| crystal | space group | case | theory | remark | result |
|---|---|---|---|---|---|
| spinel In₂MgSe₄ | - | - | r2SCAN+rVV10 | - | nearest neighbours (Mg–Se) 2.58 Å; nearest neighbours (In–Se) 2.75 Å |
| MgBa₃GeN₄ | Pnna, orthorhombic | absolute temperature 600 K | r²SCAN | - | lattice thermal conductivity within one 100 nm grain (a) 1.0 W/(m K); lattice thermal conductivity within one 100 nm grain (b) 1.6 W/(m K); lattice thermal conductivity within one 100 nm grain (c) 0.90 W/(m K) |
| V2Sn | I4/mmm | - | r²SCAN | - | shear modulus 86 GPa; Young's modulus 207 GPa |
| AgRuMo | I4mm, tetragonal | - | OFR2 | - | density of states within about 0.2 eV of the Fermi level 0.754 states/eV per atom; mean Fermi velocity 4.173 10⁵ m/s |
| Ba2HfSe4 | P21/m | +2.25% shear strain between [100] and [010] | r²SCAN | - | energy relative to the unstrained cell 0.151 meV/atom; shear stress 0.064 GPa |
| YSbAs₂ | Pm, monoclinic | - | r2SCAN+rVV10 | - | interband ε2 (0.5 eV) 12; interband ε2 (0.75 eV) 16; interband ε2 (1 eV) 20; interband ε2 (1.25 eV) 22; interband ε2 (1.5 eV) 21; interband ε2 (2 eV) 29 |
| YHfF7 | P21 | holes | r2SCAN+SOC | The holes are so heavy that they may hop rather than move in bands, which the calculation assumes | Seebeck coefficient at 300 K (doping 1e+18 per cm³) 762 μV/K; Seebeck coefficient at 300 K (doping 1e+19 per cm³) 563 μV/K; Seebeck coefficient at 300 K (doping 1e+20 per cm³) 364 μV/K; Seebeck coefficient at 300 K (doping 1e+21 per cm³) 160 μV/K |
| Ti4PtLi | P4/mmm | - | PET-OMat-S (machine-learned potential) | - | shear modulus (Hill average) 29.39 GPa; Young's modulus (Hill average) 76.49 GPa; elastic constant C11 101.2 GPa; elastic constant C12 47.40 GPa; elastic constant C13 56.78 GPa; elastic constant C33 65.58 GPa |
| monoclinic Nb₂CuO₆ | - | absolute temperature 300 K | r²SCAN | - | frequency below which heat is carried (50%) 61 cm-1; frequency below which heat is carried (90%) 212 cm-1 |
| CuSiSO₂ | Pmc2₁, orthorhombic | under an applied pressure of 1 GPa | PBEsol+D3 | doubtful: the run may have ended in a false, metastable or unconverged electronic or spin state | largest spin moment on one atom 0.000 μB |
| CaMoAsO6 | P312 | - | PET-OMat-S (machine-learned potential) | - | elastic constant C44 37.95 GPa; Poisson's ratio (Hill average) 0.356; longitudinal speed of sound in a polycrystal 5.769 km/s; transverse speed of sound in a polycrystal 2.726 km/s; elastic Debye temperature 389.9 K |
| Sr3Ir4Ga4 | I-43m | - | PBEsol+SOC | - | superconducting gap 0.16 meV; gap spread 17 %; London penetration depth 110 nm; coherence length 210 nm; Sommerfeld coefficient with phonon enhancement 26 mJ/(K² mol of formula units); states of both spins at Fermi level 0.66 per eV per atom |